Simulation summary

At the DFT-r2SCAN level, Y2MnGe2 (C2/m) shows an unscreened plasma frequency of 1.11 eV, a v_F,rms of 2.85 ×10⁵ m/s, a ρλ of 122 ×10⁻¹⁶ Ω m², a lowest Drude plasma frequency of 0.79 eV, a ħω_p (max) of 1.50 eV and a ρλ along the most favorable axis of 70.8 ×10⁻¹⁶ Ω m².

At the DFT-r2SCAN level, Ag2 Ba4 Ir1 (C2/m) shows an unscreened plasma frequency of 2.31 eV, a v_F,rms of 4.07 ×10⁵ m/s, a ρλ of 39.7 ×10⁻¹⁶ Ω m², a lowest Drude plasma frequency of 1.79 eV, a ħω_p (max) of 2.65 eV and a ρλ along the most favorable axis of 33.2 ×10⁻¹⁶ Ω m².

According to DFT-r2SCAN, Ca2MnB10 (Pbam) has an unscreened plasma frequency of 1.14 eV, a v_F,rms of 3.19 ×10⁵ m/s, a ρλ of 132 ×10⁻¹⁶ Ω m², a lowest Drude plasma frequency of 0.87 eV, a ħω_p (max) of 1.48 eV and a ρλ along the most favorable axis of 85.0 ×10⁻¹⁶ Ω m².

At the DFT-r2SCAN level, Ag1 Ni4 Y1 (F4̄3m) shows an unscreened plasma frequency of 3.05 eV, a v_F,rms of 2.45 ×10⁵ m/s, a ρλ of 17.0 ×10⁻¹⁶ Ω m² and a current spin polarization of 12 %.